With hybrid DFT (HSE06), we obtain for SrTaNO2 in Ima2 (-3% biaxial strain in the (001) plane) a longest distance from Sr to its first shell of neighbours of 3.178 Å and a strain normal to the (001) plane of 2.837 %.
Calculations on SrPd5Ga2 in Immm (+1.2% (100) biaxial strain) with DFT (r2SCAN) yield a longest distance from Sr to its first shell of neighbours of 3.934 Å and a strain normal to the (100) plane of -1.333 %.